Calculated properties

Formula; Space group; System; Theory; Result
Si4GeC3; P-43m, No. 215; (001) biaxial strain, ε∥ = +1.6%, ε⊥ = 0; r²SCAN; "average nearest-neighbour interatomic distance 2.015 Å; shortest C–neighbor distance in the first coordination shell 1.986 Å; distance from C to its farthest first-shell neighbor 1.990 Å"
Hf5TiC6; C2/m, No. 12; -; r²SCAN; "unscreened Drude plasma energy 3.65 eV; lowest plasmon energy 16.54 eV; solar-weighted absorptance of an optically thick sample 51 %; VLT (10 nm film) 32 %; width of the hyperbolic region 0.00 eV; ⟨ε2^inter⟩ (800–2500 nm) 25"